Computed values

| compound | symmetry | method | remark | net magnetic moment per formula unit [μB] |
|---|---|---|---|---|
| MgRuO₃ | C2/c | DFT (PBE) | another spin order may be lower | 1.99 |
| KBiTi₂O₆ | Pma2 | MS2 | - | 0.00 |
| ZrWGe | P4/nmm | DFT (r2SCAN) | - | 0.00 |
| RbBa₂₃Sr₈O₃₂ | P4/mmm | DFT (r2SCAN) | the magnetic order is undecided | 0.59 |